DFT results

Formula	Symmetry	Method	Cell volume V (9 atoms) [Å³]
LiSrCuCl6	P312	SevenNet-0 (machine-learned potential)	222.1